Computed values

CeN (space group Fm-3m) by rVV10 -> unit-cell volume 133.4 Å³, number of atoms in the cell 8
Ga2 N7 Sc3 Y2 (space group R3m) by DFT-PBEsol -> unit-cell volume (hexagonal axes) 484.9 Å³, number of formula units Z 3